Calculations on FeMnCuTe3 in No. 11 with r2SCAN+rVV10 yield a net magnetic moment of 0.64 μB/formula unit.
With PBEsol, we obtain for ZnPt6Co4Fe in No. 25 (remark: another spin order may be lower) a net magnetic moment of 12.32 μB/formula unit.
With vdW-DF, we obtain for L12 PdFe3 a net magnetic moment of 8.36 μB/formula unit.
With r2SCAN+rVV10, we obtain for In4SbAs3 in No. 215 a net magnetic moment of 0.00 μB/formula unit.
Calculations on Co3Ni5Al4 in P3m1 with BEEF-vdW (remark: doubtful; another spin order may be lower) yield a net magnetic moment of 3.71 μB/formula unit.
With LDA+U, we obtain for SnCuO3 in No. 12 (remark: another spin order may be lower) a net magnetic moment of 1.0 μB/formula unit.
With r²SCAN, we obtain for CoMgLa3 in No. 12 a net magnetic moment of 0.00 μB/formula unit.
With r2SCAN+U, we obtain for FeSbO4 in I41md a net magnetic moment of 0.00 μB/formula unit.
Calculations on L12 MnNi3 in No. 221 with PBE+D2 yield a net magnetic moment of 4.75 μB/formula unit.
With r²SCAN, we obtain for AlRbO2 in No. 122 a net magnetic moment of 0.00 μB/formula unit.
Calculations on garnet-type Ca3Ge3V2O12 with r²SCAN (remark: the magnetic order is undecided) yield a net magnetic moment of 0.00 μB/formula unit.
With r2SCAN+rVV10, we obtain for Au3NaS2 in No. 166 a net magnetic moment of 0.00 μB/formula unit.
With r²SCAN, we obtain for Nb2HfC2 in No. 166 a net magnetic moment of 0.00 μB/formula unit.
With r2SCAN+rVV10, we obtain for K2C2O4 in No. 14 a net magnetic moment of 0.00 μB/formula unit.
With r²SCAN, we obtain for Li3Pd4Pb in P4/mmm a net magnetic moment of 0.00 μB/formula unit.
With r2SCAN+rVV10, we obtain for Bi2RuSc3Y3 in No. 189 a net magnetic moment of 0.55 μB/formula unit.
Calculations on Ni2ScHo2 in No. 12 with r²SCAN (remark: 4f moments left out) yield a net magnetic moment of 0.00 μB/formula unit.
Calculations on VBa2Na3O6 in No. 70 with PBE+U yield a net magnetic moment of 0.00 μB/formula unit.
With r²SCAN, we obtain for Mn2CuF9 in No. 164 a net magnetic moment of 6.0 μB/formula unit.
With r2SCAN+U+rVV10, we obtain for Mn4Co2MgO12 in No. 5 a net magnetic moment of 12.00 μB/formula unit.
Calculations on Cu4OI2 in No. 16 with r2SCAN+rVV10 yield a net magnetic moment of 0.00 μB/formula unit.
Calculations on Mo2MgO4 in No. 227 with r2SCAN+U yield a net magnetic moment of 0.00 μB/formula unit.
Calculations on Zn3CuO4 in No. 12 with LDA (remark: another spin order may be lower) yield a net magnetic moment of 0.88 μB/formula unit.
Calculations on Hg2Ag5CuPd8 in No. 12 with r2SCAN-L yield a net magnetic moment of 0.00 μB/formula unit.
With r2SCAN+U+rVV10, we obtain for Ni2Bi2O5 in No. 12 a net magnetic moment of 0.00 μB/formula unit.
Calculations on CeVO4 in P3121 with r²SCAN yield a net magnetic moment of 1.00 μB/formula unit.
Calculations on Pd3Co in No. 139 with optB86b-vdW yield a net magnetic moment of 2.91 μB/formula unit.
Calculations on MnRhTe in F-43m with r²SCAN yield a net magnetic moment of 4.07 μB/formula unit.
With r2SCAN+rVV10, we obtain for ReLu4Te2 in No. 140 a net magnetic moment of 0.00 μB/formula unit.
Calculations on Co8Ta3Ti in No. 115 with PBEsol (remark: another spin order may be lower) yield a net magnetic moment of 2.33 μB/formula unit.
With r²SCAN, we obtain for Pt4LaSi in No. 65 a net magnetic moment of 0.00 μB/formula unit.
Calculations on CuBiLa2S5 in No. 62 with r²SCAN yield a net magnetic moment of 0.00 μB/formula unit.